First-principles data

1. SnTiSc (space group I4/mmm): r²SCAN cell volume 261.2 Å³, number of atoms in the cell 12
2. TiV3O9 (space group Cc): r2SCAN+U cell volume (Z = 4) 802.4 Å³, volume per atom 15.43 Å³